Mg5In2 (Cmcm) by r²SCAN => reflectance (450 nm) 84 %, reflectance (550 nm) 83 %, reflectance (633 nm) 82 %, reflectance (650 nm) 82 %
Y2MnRh3 (#166) by r²SCAN => electrons per atom (filled shells, Y 4d) 2.1, band centre from the Fermi level (filled shells, Y 4d) -2.38 eV, electrons per atom (filled shells, Mn 3d) 5.5, band centre from the Fermi level (filled shells, Mn 3d) -2.88 eV, electrons per atom (filled shells, Rh 4d) 8.4, band centre from the Fermi level (filled shells, Rh 4d) -2.47 eV